Computed values

C12H16N2O2S (space group P-1) was studied in r2SCAN+rVV10, where its E(VB) − E(VB−1) equals 0.04 eV.
Within DFT (r2SCAN), ordered Ba0.5Sr0.5Al2O4 (space group Imm2) (at T = 600 K) is found to have an a-axis lattice thermal conductivity of a single 100 nm grain of 2.1 W/mK, a single-grain lattice thermal conductivity κl (b axis, 100 nm grain) of 2.1 W/mK and a c-axis κph within one 100 nm crystallite of 1.9 W/mK.